{"compound": "LiSrBiTe", "space_group": "P4/nmm", "method": "r²SCAN+rVV10", "enthalpy of formation [eV per atom]": -1.2}